Within HSE06, Hf2PdSi2 (space group Immm) is found to have a unit cell volume (10 atoms) of 165.3 Å³ and a volume per atom of 16.53 Å³. Within SevenNet-0 (machine-learned potential), InAlPSb (space group P3m1) is found to have a volume of the unit cell of 109.7 Å³ and a number of formula units Z of 1.